- CsNa2Bi (Pmmn): DFT-LDA unit cell volume 300.5 Å³, number of atoms in the cell 8
- InAlS2 (P63mc, hexagonal): r2SCAN+rVV10 unit cell volume 190.5 Å³, number of formula units Z 2